{"compound": "C15H10ClNOS2", "space_group": "P-1", "method": "r2SCAN+rVV10", "hole mass (along b) [m_e]": 3.5, "hole mass (at 8° from [101]) [m_e]": 26}